First-principles data

Formula, Space group, Case, Method, Remark, Result
orthorhombic CrCo2Ir, Cmcm, -, r²SCAN, -, ε_2 at 0.5 eV excluding the intraband (Drude) term 66; ε_2 at 0.75 eV excluding the intraband (Drude) term 40; ε_2 at 1 eV excluding the intraband (Drude) term 42; ε_2 at 1.25 eV excluding the intraband (Drude) term 49; ε_2 at 1.5 eV excluding the intraband (Drude) term 58; ε_2 at 2 eV excluding the intraband (Drude) term 46
orthorhombic BaIrP, Cmce, -, r²SCAN, -, DOS at the Fermi level 0.34 per eV per atom
tetragonal PaMn2GaGe(0 0 1) surface, I4mm, -, r²SCAN, -, E_surf 1.9 J m⁻²
tetragonal Zr2Pt9Al, P4/mmm, -, r²SCAN, -, resistivity–mean free path product along the worst axis 34.5 ×10⁻¹⁶ Ω m²
Au5In2Ge2, C2/m, -, r²SCAN, -, V_zz(In) -5.61 ×10²¹ V/m²; η_Q(In) 0.00; abs(C_Q) for In 105 MHz; max. NQR freq. (In) 17.5 MHz; V_zz(Ge) -1.68 ×10²¹ V/m²; η_Q(Ge) 0.82
tetragonal ZnIn2Ga, P4/mmm, -, r²SCAN, -, Zn 3d projected DOS at the Fermi level (states/eV per Zn atom) 0.008; In 5s projected DOS at the Fermi level (states/eV per In atom) 0.14; In 5p projected DOS at the Fermi level (states/eV per In atom) 0.29; Ga 4s projected DOS at the Fermi level (states/eV per Ga atom) 0.13; Ga 4p projected DOS at the Fermi level (states/eV per Ga atom) 0.29
amorphous Si69P21Sr10 oxide, -, -, r²SCAN with HSE06's shift, a learned potential made the glass, calculated Tauc-plot optical bandgap 7.168 eV; n(633 nm) 1.505
trigonal ScHf3C2Te2, P-3m1, P-3m1 order with 17% unlike pairs, PET-MAD-S 1.6 (machine-learned potential), -, Hill-averaged shear modulus G_H 99.13 GPa; Hill-averaged Young's modulus 236.6 GPa; highest zone-center phonon frequency of the computed cell 540.2 cm-1; relative energy E_rel (reference: P3m1 ordering) 0.493 meV/atom; isotropic Poisson ratio (VRH) 0.194; longitudinal wave speed c_L in a polycrystal 5.069 km/s
tetragonal SmAg4Cd2, I4/mmm, -, r²SCAN, -, compression modulus 86 GPa
Rb2W3O9(TeO3), P31c, -, r²SCAN shifted to the HSE06 gap, -, zero-frequency electronic refractive index 2.03; optical dielectric constant 4.14; refractive index n (λ = 589 nm) 2.10; birefringence Δn at long wavelengths 0.015; birefringence value (Δn) at λ = 589 nm 0.024; Abbe number V_d 23
CmPt2Sn, P63/mmc, -, r²SCAN, -, V_zz(Sn) 17.1 ×10²¹ V/m²; η_Q(Sn) 0.00
tetragonal Cu2AgAl3, P4/mmm, -, r²SCAN, doubtful, free-carrier plasma energy in the c direction 7.340 eV; ρλ along the c-axis 9.686 10⁻¹⁶ Ω m²
GaPbIO6, P312, +1% biaxial strain in the (0001) plane, PBEsol, -, V/N 14 A^3/atom
rhombohedral TlLaTeS, R-3m, -, r²SCAN+rVV10 shifted to the HSE06 gap, -, zero-frequency electronic refractive index 2.88; optical dielectric constant 8.29; refractive index n (λ = 589 nm) 3.40; birefringence Δn at long wavelengths 0.053; birefringence value (Δn) at λ = 589 nm 0.244; direct absorption edge (α = 1 μm⁻¹) 2.32 eV
BaLa2Nb2O9, I4/mmm, -0.5% uniaxial strain along [100], r²SCAN, -, V/N 14 A^3/atom
orthorhombic Sc2NiPdGa4, Amm2, -, r²SCAN, -, 400–700 nm absorption cross section per volume of a sphere in water in the small-particle limit 15 μm²/μm³; 700–1350 nm absorption cross section per volume of a sphere in water in the small-particle limit 5.4 μm²/μm³
Ba5SnBi2, Pnma, -, r²SCAN+rVV10, -, compression modulus 23 GPa
hexagonal BaZnOTe, P63mc, -, r²SCAN+rVV10, -, DOS effective mass m_d* of the conduction band 0.25 m₀; 300 K effective density of conduction-band states N_C 3.1e+18 cm^-3; energy separation to the next conduction band 0.04 eV; effective hole mass 0.77 m₀; m_dh* 1.6 m₀; effective density of states in the valence band at room temperature 5e+19 cm^-3
rhombohedral Ga2Al2BAs5, R3m, -, PBEsol, doubtful: the gap is so narrow that the bands may be crossed or inverted, calculated band gap E_g 0.1 eV
hexagonal caesium dithionate(10-10) surface, P63mc, "outermost layer half a layer of Cs, subsurface O", r²SCAN, -, mean in-plane tensile surface stress 0.1 N/m
monoclinic Sr3Al2As4, C2/c, CB electrons, HSE06+SOC, -, Seebeck coefficient at 600 K and a carrier concentration of 1e+18 cm⁻³ -625 μV/K; Seebeck coefficient at 600 K and a carrier concentration of 1e+19 cm⁻³ -428 μV/K; Seebeck coefficient at 600 K and a carrier concentration of 1e+20 cm⁻³ -244 μV/K; Seebeck coefficient at 600 K and a carrier concentration of 1e+21 cm⁻³ -102 μV/K
monoclinic Na2Cr2TiS6, C2/m, -, r²SCAN shifted to the HSE06 gap, -, "n(589 nm, E ⊥ ab) 2.66; index of refraction along b at a wavelength of 589 nm 4.23; a-axis refractive index at 589 nm 4.84"
hexagonal La5Sn3I, P63/mcm, -, r²SCAN, -, mean Bader atomic volume of lanthanum 26.5 Å3; mean Bader atomic volume of tin 43.8 Å3; mean Bader atomic volume of iodine 33.7 Å3
monoclinic C6H5NO4S, P21/c, -, r²SCAN+rVV10, -, E_hull 391 meV/atom; cohesive energy 4.84 eV per atom; density ρ 1.76 g/cm3
rhombohedral MgB2N2(10-17) surface, R-3m, -, r²SCAN+rVV10, -, E_surf 0.9 J m⁻²
WZrMo2S8, P-6m2, -, rVV10, -, V/N 20 A^3/atom
cubic Sc2FeRu, Fm-3m, "double counting: fixed, bands: r2scan, kelvin: 600", r²SCAN+DMFT at 600 K with a fixed double counting, -, "proportion of states on the magnetic ions at the poorer edge of the DMFT band gap, defined as 0 if the gap is absent or set by a broad band 0.00 %"
rhombohedral ordered Cs0.5K0.5I0.5Br0.5, R3m, -, r²SCAN+rVV10, -, E_hull 41 meV/atom; cohesive energy 3.01 eV per atom; density ρ 3.51 g/cm3; SOC-corrected formation energy -1.842 eV per atom
SrCo3V4O12, Im-3, on the lattice of CaCo3V4O12, r²SCAN, -, magnetic moment per atom 0.7 μB/atom
triclinic Tl4Ta2S11, P-1, -, r²SCAN+rVV10 shifted to the HSE06 gap, -, zero-frequency electronic refractive index 2.69; optical dielectric constant 7.24; refractive index n (λ = 589 nm) 3.06; birefringence Δn at long wavelengths 0.044; birefringence value (Δn) at λ = 589 nm 0.093; direct absorption edge (α = 1 μm⁻¹) 2.21 eV
hexagonal Ni3CuSi2, P6/mmm, -, MACE-MPA-0 (machine-learned potential), -, C44 64.63 GPa; isotropic Poisson ratio (VRH) 0.285; longitudinal wave speed c_L in a polycrystal 6.326 km/s; transverse elastic wave velocity in the polycrystal 3.469 km/s; elastic-constant Debye temperature T_D 487.8 K
orthorhombic V2NiSi2, Immm, -, r²SCAN+rVV10, -, formation energy per atom -0.5 eV per atom